Simulation summary

orthorhombic Pt<sub>3</sub>RhV<sub>12</sub> [Pmmm, orthorhombic] was studied in r²SCAN, where its calculated energy gap equals 0.00 eV.